Crystal & Symmetry & System & Theory & Remark & Offset of the empty surface band minimum below the bulk CBM [eV] & Direction-averaged surface stress (tensile positive) [N/m] \\
\hline
Y₂TiVO₆(001) surface & P2₁/c & terminated by a half-occupied layer of Y₂O₂, with 2 O, TiV, 2 O, Y₂O₂ and 2 O beneath & r²SCAN+U & - & 0.52 & 0.1 \\
LiErO₂(101) surface & I4₁/amd & Li-terminated, with O beneath & r2SCAN & 4f levels left out & 0.48 & 0.5 \\
ordered chalcopyrite zinc tin diphosphide(110) surface & - & P-terminated, with ZnSn beneath & r2SCAN & - & 0.41 & 0.5 \\
YAgW₂O₈(111̄) surface & C2/m & Ag-terminated, with a half-occupied layer of O, a half-occupied layer of O and O beneath & r2SCAN & - & 0.11 & 1.0 \\